Simulation summary

Compound & Space group & Theory & Remark & Result \\
\hline
W2Ni3Si & P63/mmc & r2SCAN & the magnetic order is undecided & net magnetic moment per formula unit 1.55 μB \\
Ni$_2$VSn & C2/m, #12 & r2SCAN & - & total magnetic moment per formula unit 0.00 μB \\